Calculated properties

Q: What does r2SCAN give for Co2MgY2 [C2/c]?
A: The antiferromagnetic-to-paramagnetic transition temperature is 379 K, the magnetic transition temperature from mean-field theory (MFT) is 868 K and the paramagnetic Curie–Weiss temperature is 369 K.

Task: estimate the r2SCAN + SOC result for Ti2Co3Sn [P-3m1].
Answer: spin contribution to the magnetization 0.42 T

Q: What does r2SCAN give for the Nb3Rh/diamond(100) interface?
A: The interfacial energy is 3.54 J/m2.

Q: What does r2SCAN give for NbRhO4 [I4_1md] (at 300 K)?
A: The phononic part of the thermal conductivity for heat flow along the crystallographic a axis is 12 W m⁻¹ K⁻¹, the κ_L,b is 12 W m⁻¹ K⁻¹ and the κ_L along c is 10 W m⁻¹ K⁻¹.

Q: What does r2SCAN+rVV10 give for BiAs (bismuth arsenide) [R3m]?
A: The Im ε_inter at ħω = 0.5 eV is 20, the Im ε_inter at ħω = 0.75 eV is 61, the Im ε_inter at ħω = 1 eV is 52, the Im ε_inter at ħω = 1.25 eV is 54, the Im ε_inter at ħω = 1.5 eV is 55 and the Im ε_inter at ħω = 2 eV is 51.

Q: What does r2SCAN give for ordered In0.75Ga0.25P [P-43m]?
A: The √⟨u²⟩ per Cartesian component for In at 298 K is 0.096 Å, the √⟨u²⟩ per Cartesian component for Ga at 298 K is 0.092 Å and the √⟨u²⟩ per Cartesian component for P at 298 K is 0.089 Å.

Q: What does r2SCAN+rVV10 give for Li3Ti3V2Co5Ge5 [Imm2]?
A: The magnetization M is 0.0 μB/atom.

Q: What does r2SCAN+rVV10 give for Ag2Hg7P8I6 [C2/m]?
A: The number of 4d electrons per silver atom in filled states is 9.9, the occupied Ag 4d band center relative to the valence band maximum is -3.51 eV, the number of 5d electrons per mercury atom in filled states is 9.9, the occupied Hg 5d band center relative to the valence band maximum is -7.07 eV, the number of 3p electrons per phosphorus atom in filled states is 3.6 and the number of 5p electrons per iodine atom in filled states is 5.6.

Task: estimate the r2SCAN result for GdGaO3 [Pnma].
Answer: rms displacement of O along the a axis at 298 K 0.074 Å, root mean square displacement (RMSD) of O along the crystallographic b axis at 298 K 0.074 Å and O c-axis RMS displacement at 298 K 0.073 Å

Q: What does r2SCAN+rVV10 give for Pt(111) on LiTaO3(10−10) (lithium niobate structure) (remark: this method failed a lab check: a work of adhesion's change between two substrates)?
A: The separation work is 1.24 J/m2, the adhesion energy W_ad (capped at twice the metal's surface energy) is 1.24 J/m2 and the Young's contact angle is 114 °.

Task: estimate the r2SCAN result for BaCsAs [P4/nmm] (on the lattice of CsBaP).
Answer: theoretical E_g (direct) 1.200 eV

Task: estimate the HSE06 result for CuTi2Sb3 [P-4m2] (+5.4% shear strain between [100] and [001]).
Answer: near-Fermi-level density of states (DOS, window half-width ≈ 0.2 eV) 0.382 states/eV per atom

Task: estimate the r2SCAN result for Co21Sc2B6 [Fm-3m].
Answer: density 7.93 g/cm^3, energy relative to competing phases 43 meV atom⁻¹, atomization energy per atom 5.17 eV per atom and Fermi-level density of states 0.85 per eV per atom

Task: estimate the r2SCAN with HSE06 band edges result for interstitial O in BaSi(PO4)2 [C2/m] (in the growth that favours it most) (remark: further charges may be stable).
Answer: formation energy with the Fermi level at midgap 2.59 eV

Q: What does r2SCAN give for Cs3PO3S [P21/m]?
A: The bulk elastic modulus is 26 GPa.

Task: estimate the r2SCAN+U result for PdCuO3 [Cmmm].
Answer: average Bader volume of Cu 10.1 Å3, average Bader volume of Pd 11.3 Å3 and average Bader volume of O 10.5 Å3

Task: estimate the HSE06 + SOC result for p-type transport in YBaGe4N7 [P6_3mc].
Answer: absolute Seebeck coefficient S(T = 600 K) at doping level N = 1e+18 cm⁻³ 766 μV K⁻¹, absolute Seebeck coefficient S(T = 600 K) at doping level N = 1e+19 cm⁻³ 568 μV K⁻¹, absolute Seebeck coefficient S(T = 600 K) at doping level N = 1e+20 cm⁻³ 369 μV K⁻¹ and absolute Seebeck coefficient S(T = 600 K) at doping level N = 1e+21 cm⁻³ 171 μV K⁻¹

Q: What does r2SCAN give for BeO (beryllium oxide) [P4_2/mnm]?
A: The average second-order on-site IFC of Be atoms is 276 N/m and the average second-order on-site IFC of O atoms is 333 N/m.

Task: estimate the DD-PBE0 result for KC2O2 [C2/m].
Answer: theoretical E_g (direct) 6.297 eV

Q: What does HSE06 give for Li_Ti in Li2Ti6O13 (lithium hexatitanate) [C2/m] (site 4i at 0.23 0 0.77)?
A: The charge-state transition level (+3/+2) referenced to the VBM is 1.00 eV and the charge-state transition level (+3/+2) under the CBM is 3.62 eV.

Q: What does r2SCAN give for a K2NaN3H6(100) slab [P4_2/m] (top layer 2 H, then 2 H, 2 N, 2 H, NaN (out of NaNH2) and 4 K, from the bulk band edges)?
A: The surface IP is 5.0 eV.

Task: estimate the r2SCAN+rVV10 result for InCdBiCl6 [P-31c].
Answer: average Bader volume of Bi 20.5 Å3, average Bader volume of Cd 15.9 Å3, average Bader volume of In 31.1 Å3 and average Bader volume of Cl 33.5 Å3

Q: What does r2SCAN give for Pa3SrBa4O12 [Im-3m]?
A: The average Bader volume of Ba is 26.3 Å3, the average Bader volume of Sr is 15.2 Å3, the average Bader volume of Pa is 15.7 Å3 and the average Bader volume of O is 16.1 Å3.

Task: estimate the HSE06 result for PaAgFrSe3 [Cmcm].
Answer: theoretical minimum direct band gap 2.64 eV

Q: What does r2SCAN + SOC give for vacancy-ordered double perovskite Cs2PtBr6 [Fm-3m] (remark: The undoped crystal's own electrons and holes change the coefficient by 10 μV/K or more up to 10¹⁸ per cm³ at 900 K, and the second set's often at heavier doping and lower temperature too. Those values hang on the gap, and on giving electrons and holes the same relaxation time. r2SCAN usually makes a gap too narrow. HSE06 gives these bands a gap of 2.20 eV)?
A: The thermoelectric power of the undoped crystal at 900 K is -614 μV K⁻¹.

Q: What does r2SCAN with HSE06 band edges give for Ta_W in W2O11P2 [Pnma] (site 4c at 0.2 0.25 0.6)?
A: The unpaired electron count at charge +2 is 1, the unpaired electron count at charge +1 is 0.00, the unpaired electron count at charge 0 is 1 and the unpaired electron count at charge -1 is 0.00.

Q: What does r2SCAN give for Hg4OF6 [P6_3mc]?
A: The average Bader volume of Hg is 17.6 Å3, the average Bader volume of O is 10.2 Å3 and the average Bader volume of F is 12.9 Å3.

Q: What does r2SCAN give for the (10-11) surface of FePt3Ga4 [R3] (slab: large)?
A: The H adsorption energy (r2SCAN) is -0.05 eV, the O adsorption energy (r2SCAN) is -0.44 eV and the r2SCAN adsorption energy of H relative to that of O is 0.38 eV.

Task: estimate the r2SCAN result for Ba2SrPt9 [R-3m].
Answer: 11 component of the elastic stiffness tensor in Voigt notation 198 GPa, 12 component of the elastic stiffness tensor in Voigt notation 106 GPa, 13 component of the elastic stiffness tensor in Voigt notation 97.4 GPa, 33 component of the elastic stiffness tensor in Voigt notation 230 GPa, 44 component of the elastic stiffness tensor in Voigt notation 55.1 GPa and 14 component of the elastic stiffness tensor in Voigt notation 7.5 GPa

Task: estimate the r2SCAN+rVV10 result for electron self-trapping in InCd2AgS4 [I-42m] (remark: no self-trapped carrier was found).
Answer: trapping energy 0.00 eV

Task: estimate the r2SCAN+rVV10 result for C14H15BrN2O [P2_1].
Answer: ΔE_hull 293 meV atom⁻¹, atomization energy per atom 4.77 eV per atom and density 1.58 g/cm^3

Q: What does r2SCAN+U give for NiCa2PoO6 [P2_1/c]?
A: The mean combined spin moment of each Ni atom and the polarization it induces is 2 μB.